{"compound": "triclinic Al₄Be₃O₉", "space_group": "P1̄, #2", "method": "DFT (r2SCAN)", "volume per atom [Å^3/atom]": 8.2}